First-principles data

According to DFT (r2SCAN), FeCoPd₆ [P4/mmm] has a volume of the unit cell (Z = 1) of 114.7 Å³.
According to DFT (r2SCAN), Y₂Pt₁₀Al₃Ga [Amm2] has a conventional cell volume of 507.1 Å³ and a number of formula units Z of 2.
According to DFT (LDA), NaAgCl₂ [P-3m1] has a cell volume V (12 atoms) of 241.5 Å³ and a volume per atom of 20.13 Å³.
At the DFT (r2SCAN) level, Zn₃In₂O₆ [P1] shows a conventional cell volume of 554.0 Å³ and a number of formula units Z of 4.
According to LAK, Hf₂GaP [P6₃/mmc] has a unit-cell volume of 155.9 Å³ and a number of formula units Z of 2.
At the DFT (r2SCAN) level, CsLiCdSe₂ [P2/c] shows a volume of the conventional unit cell of 289.9 Å³, a number of formula units Z of 2 and a volume per atom of 28.99 Å³.
At the DFT (r2SCAN) level, CaCu₂P₂ [P-3m1] shows a cell volume V of 86.35 Å³ and a number of atoms in the cell of 5.
At the HSE06+D3 level, xenotime-type europium arsenate shows a unit cell volume of 322.3 Å³ and a number of formula units Z of 4.
At the DFT (PBEsol) level, PtNi₃Ge₂Si₂ [Pm] shows a unit cell volume of 106.5 Å³ and a number of atoms in the cell of 8.
At the r²SCAN0 level, wurtzite magnesium telluride shows a cell volume V of 133.1 Å³ and a number of formula units Z of 2.
At the DFT (r2SCAN) level, ZrTi₄C₅ [R-3m] shows a cell volume (hexagonal axes) of 643.8 Å³ and a number of formula units Z of 6.
According to PET-OMat-S+D3(BJ) (machine-learned potential), Li12SbAs3 [Pm-3m] has a conventional cell volume (16 atoms) of 221.0 Å³ and a volume per atom of 13.81 Å³.
According to DFT (r2SCAN), Sc5CN4 [I4/m] has a volume of the conventional unit cell of 232.8 Å³ and a number of formula units Z of 2.
At the DFT (r2SCAN) level, AuCu3-type ThSn₃ shows a volume of the conventional unit cell of 106.7 Å³, a number of formula units Z of 1 and a volume per atom of 26.67 Å³.
At the MACE-MPA-0+D3(BJ) (machine-learned potential) level, In₃GaSe₂S₂ [P3m1] shows a volume of the conventional unit cell of 217.6 Å³ and a number of formula units Z of 1.
According to r²SCAN+D4, InAl₂As₃ [Cc] has a cell volume (Z = 4) of 583.2 Å³ and a volume per atom of 24.30 Å³.
At the rev-vdW-DF2 level, WMoBi₂I₂ [P-6m2] shows a cell volume (6 atoms) of 154.3 Å³.
At the DFT (r2SCAN) level, SrPdO3 [Cmcm] shows a unit cell volume (20 atoms) of 245.2 Å³.
According to PET-OMat-S (machine-learned potential), RuCoPt₃Al₅ [Amm2] has a cell volume (Z = 2) of 276.8 Å³ and a volume per atom of 13.84 Å³.
According to DFT (r2SCAN), Gd3ZnGa2Al3 [P-62m] has a volume of the conventional unit cell of 188.7 Å³, a number of formula units Z of 1 and a volume per atom of 20.97 Å³.
According to CHGNet 0.3.0 (machine-learned potential), orthorhombic-I hafnium oxide [Pbca] has a unit-cell volume (24 atoms) of 280.8 Å³ and a volume per atom of 11.70 Å³.
According to PET-OMAD-S (machine-learned potential), In₂GaAlN₄ [P-42m] has a unit cell volume of 104.5 Å³ and a number of atoms in the cell of 8.
According to r²SCAN+rVV10, Sn₃Si₅C₈ [P3m1] has a conventional cell volume of 209.6 Å³, a number of atoms in the cell of 16 and a volume per atom of 13.10 Å³.
At the PET-MAD-S 1.6 (machine-learned potential) level, Zr₅Sb₄ [P6₃/mcm] shows a conventional cell volume (Z = 2) of 402.5 Å³.